DFT results

Within GGA-PBE, RuSi (ruthenium monosilicide) (space group F-43m) is found to have a volume of the unit cell (8 atoms) of 150.2 Å³.
Within LDA, Al4 Ni2 W3 (space group C222) is found to have a unit cell volume of 246.6 Å³ and a number of atoms in the cell of 18.